crystal, symmetry, system, method, remark, result
ScNaSiS4, P2_1/m, -, r2SCAN shifted to the HSE06 gap, -, refractive index at long wavelengths 2.26; electronic permittivity 5.11; refractive index at 589 nm 2.37; birefringence at long wavelengths 0.114; birefringence at 589 nm 0.139; Abbe number 15
barium palladium scandium oxide Ba2PdScO6, Fm-3m, -, r²SCAN, -, log moment slope with log volume 0.17; hydrostatic bulk modulus 150 GPa
Th(C2O4)2·2H2O, C2/c, "(100) surface, ending in H over H, half a plane of O and O, from the bulk band edges", r2SCAN+rVV10, -, surface ionization energy 6.77 eV
Zr10GeSb6, P-31m, -, r²SCAN, -, resistivity times mean free path along worst axis 36.8 ×10⁻¹⁶ Ω m²
Fe2CoSi, Pmmm, -, r²SCAN, -, density 7.52 g/cm³
ZrCu2TeSeS, C2/m, -, r2SCAN shifted to the HSE06 gap, -, calculated onset above band gap 0.33 eV; onset of direct absorption at 10 per μm 1.46 eV; direct absorption at 589 nm 14 per μm; efficiency of an ideal solar cell 0.5 μm thick by direct absorption 13.1 %
amorphous Si2N2O, -, "Ni on Si's site, mean over sites, Fermi level at the valence band's top, against fcc Ni and Si", r²SCAN, the same calculation in HSE06 failed its lab check in oxides; a learned potential made the glass, formation energy (charge +1) 6.03 eV; formation energy (charge 0) 5.89 eV; formation energy (charge -1) 6.67 eV; formation energy (charge -2) 8.60 eV
GeSnS2Se2, Pm, -, rVV10, -, volume 23.7 Å³ per atom